compound	space group	system	method	result
half-Heusler VNiSb	-	at a pressure of 2.5 GPa	WC	D(E) averaged from about 0.2 eV below to about 0.2 eV above EF 1.017 states/eV per atom; mean Fermi velocity ⟨vF⟩ 1.139 10⁵ m/s; spin polarization near the Fermi level 88.36 %; maximum local spin moment 1.653 Bohr magnetons
Heusler HfNi2Al	Fm-3m	(110) surface, 4.3 Å film	hybrid DFT (HSE06)	D(E) averaged from about 0.2 eV below to about 0.2 eV above EF 0.686 states/eV per atom
ordered TaW0.5Mo0.5C2	P3m1	cell parameters taken from Ta2WMoN4	DFT-LDA	D(E) averaged from about 0.2 eV below to about 0.2 eV above EF 0.603 states/eV per atom
Sr4Au3Sb	I4/mmm	+2% (001) biaxial strain	DFT (PBEsol)	D(E) averaged from about 0.2 eV below to about 0.2 eV above EF 0.555 states/eV per atom; strain energy per atom 5.162 meV/atom; direction-averaged in-plane stress σip (positive for tension) 1.416 GPa
YScAu2Cd2	P4/mmm	under biaxial strain of +3% in the (110) plane, other dimensions fixed	vdW-DF3-opt1	D(E) averaged from about 0.2 eV below to about 0.2 eV above EF 0.529 states/eV per atom
In4SbSe3	I4/mmm	-0.5% (001) biaxial strain	MS-PBEl	D(E) averaged from about 0.2 eV below to about 0.2 eV above EF 0.367 states/eV per atom
Sc4AgNi2Cd	R-3m	cell parameters taken from Sc4AgNi2Zn	DFT-LDA	D(E) averaged from about 0.2 eV below to about 0.2 eV above EF 0.743 states/eV per atom
BaMgAu2Ga	I-4m2	-	r2SCAN+D3(BJ)-ATM+SOC	D(E) averaged from about 0.2 eV below to about 0.2 eV above EF 0.476 states/eV per atom
Zr3Ru2NiGa3(10-10) surface	P-62m	12.3-Å-thick slab	DFT (PBEsol)	D(E) averaged from about 0.2 eV below to about 0.2 eV above EF 0.697 states/eV per atom
HfAuZn4	P6/mmm	-	DFT (r2SCAN)	D(E) averaged from about 0.2 eV below to about 0.2 eV above EF 0.334 states/eV per atom
Zr3W	Immm	cell parameters taken from Ta3W	DFT (PBEsol)	D(E) averaged from about 0.2 eV below to about 0.2 eV above EF 1.220 states/eV per atom; mean Fermi velocity ⟨vF⟩ 4.114 10⁵ m/s; isotropically averaged Drude plasma energy 6.858 eV; direction-averaged ρλ 5.762 10⁻¹⁶ Ω m²
Sc3GeTe2	P-3m1	cell parameters taken from Y3GeTe2	rMS-RPBEl	D(E) averaged from about 0.2 eV below to about 0.2 eV above EF 0.558 states/eV per atom